Calculated properties

Rb$_4$ZnCdPbSn (space group Cm) by HSE06 → volume of the conventional unit cell 675.3 Å³, number of formula units Z 2